Simulation summary

W2Ta3 (space group C2/m) / r2SCAN / computed VBM–CBM gap: 0.0 eV
SiSe2 (space group P-3m1), +2.25% biaxial strain in the (0001) plane, other dimensions held / M06-SX / average electron effective mass: 0.32 m0
orthorhombic Au2 Gd1 Th1 (space group Pmn2₁, no. 31) / r2SCAN / Fermi-level density of states g(E_F) in the presence of SOC: 0.82 per eV per atom
ScVCu4Al2 (space group P4/mmm) / r2SCAN / AFM–PM transition temperature T_N: 282 K / mean-field critical temperature: 377 K / Weiss temperature θ_W: -407 K / bandwidth of the spin-wave dispersion: 240 meV / maximum spin-wave velocity: 86 km/s
melt-quenched amorphous Ge–Sb–Se (23 at.% Ge, 11 at.% Sb and 66 at.% Se) / r2SCAN+rVV10 (remark: a learned potential made the glass; this method failed its lab check; its conductivities tend to be low) / Allen-Feldman thermal conductivity at room temperature: 0.143 W/(m K) / heat diffusivity at room temperature: 0.113 mm²/s
CaHfO3 (space group Cmcm) / r2SCAN shifted to the HSE06 gap / energy at which direct absorption first reaches 1 per micrometre: 6.04 eV / computed absorption threshold measured from the band-gap energy: 0.38 eV / energy at which direct absorption first reaches 10 per micrometre: 6.46 eV / 589 nm absorption coefficient due to k-conserving transitions: 0.00 per μm / photovoltaic efficiency limit of a 0.5 μm film from direct optical transitions: 0.0 %
monoclinic La4 P2 S1 Te1 (space group P2/m, no. 10) / r2SCAN+rVV10 / energy width ΔE of the hyperbolic window: 0.00 eV / mean interband ε″ (800–2500 nm): 4.4
α-UO₂(OH)₂ / r2SCAN and r2SCAN+rVV10 / high-frequency dielectric constant ε_∞: 3.91 / phonon contribution to the static permittivity: 5.50 / real part of the refractive index: 1.98 / birefringence: 0.146 / reflectivity below the band gap: 0.108 / electronic contribution to the polarizability: 8.65 Å³ per formula unit; vs observed: UO2(OH)2 (β, Pbca): refractive index = 1.735 (at 589 nm, least principal value)
Ti6N (space group P-31m) / r2SCAN / volume: 15 Å³/atom
cubic Cu1 Ir5 S8 (space group F-43m, no. 216) / r2SCAN / ε_2 at 0.5 eV excluding the intraband (Drude) term: 22 / ε_2 at 0.75 eV excluding the intraband (Drude) term: 40 / ε_2 at 1 eV excluding the intraband (Drude) term: 21 / ε_2 at 1.25 eV excluding the intraband (Drude) term: 12 / ε_2 at 1.5 eV excluding the intraband (Drude) term: 7.0 / ε_2 at 2 eV excluding the intraband (Drude) term: 9.0
CuPd2Te2 (space group Ibam) / r2SCAN / plasma frequency: 4.38 eV / RMS Fermi velocity: 5.05 ×10⁵ m/s / product of resistivity and mean free path: 14.2 ×10⁻¹⁶ Ω m² / plasma frequency along the direction where it is lowest: 3.56 eV / highest plasma frequency ω_p in any direction: 5.39 eV / ρλ product along the best axis: 9.41 ×10⁻¹⁶ Ω m²
Ba3Rh2O9 (space group R-3c) / r2SCAN with spin–orbit coupling / magnetocrystalline anisotropy K: 1.76 MJ/m³
Be2Ge2P3Sb (space group C2) / PBEsol (remark: doubtful) / average ε_∞: 12.95 / directionally averaged long-wavelength refractive index: 3.598
tetragonal ordered GaAs₀.₈Sb₀.₂ (space group I-4m2, no. 119) / PET-MAD-S 1.6 (machine-learned potential) / lowest zone-center optical phonon frequency (negative if imaginary): 55.85 1/cm
orthorhombic Co14 Ni1 Pd1 (space group Amm2, no. 38) / r2SCAN / plasma frequency: 6.27 eV / RMS Fermi velocity: 4.44 ×10⁵ m/s / product of resistivity and mean free path: 8.20 ×10⁻¹⁶ Ω m² / plasma frequency along the direction where it is lowest: 6.22 eV / highest plasma frequency ω_p in any direction: 6.33 eV / ρλ product along the best axis: 6.89 ×10⁻¹⁶ Ω m²
tetragonal Si1 Te1 Y2 (space group P4/mmm, no. 123) / TM / formation energy from the elements: -1.1 eV per atom
tetragonal Te1 Y5 (space group P4/mmm, no. 123), (110) surface, 13.4 Å thin film / HSE06 / WF: 2.8 eV
baddeleyite (ZrO₂) / r2SCAN / DOS effective mass m_d* of the conduction band: 2.9 m0 / effective density of states for electrons at room temperature: 1.3e+20 cm⁻³ / energy separation between the two lowest conduction bands: 0.26 eV / hole effective mass: 2.5 m0 / hole DOS mass m_dh: 4.1 m0 / 300 K effective density of valence-band states N_V: 2.1e+20 cm⁻³
tetragonal Al1 Mo1 V4 (space group P4/mmm, no. 123) / r2SCAN / (ρλ)_max (worst transport axis): 34.7 ×10⁻¹⁶ Ω m²
orthorhombic Cs1 Te4 (space group Pbcm, no. 57) / r2SCAN+rVV10 / volume: 42 Å³/atom
C10H13Cl2N3O4 (space group P-1) / HSE06 / computed VBM–CBM gap: 4.3 eV
NiRh2Pt (space group P4/mmm) / r2SCAN / Fermi-level density of states g(E_F) in the presence of SOC: 1.01 per eV per atom / SOC-corrected cohesive energy: 5.09 eV per atom
tetragonal La2 Mg5 Y1 (space group I4/mmm, no. 139) / r2SCAN / reflectance dip wavelength: 740 nm / reflectance at the dip: 59 %
monoclinic Ba1 Mn1 O7 P2 (space group P2₁/c, no. 14), at a temperature of 300 K / r2SCAN+U / median phonon mean free path for heat conduction: 17 nm / median velocity of the phonons responsible for heat conduction: 2.5 km/s / median heat-carrier lifetime: 6.7 ps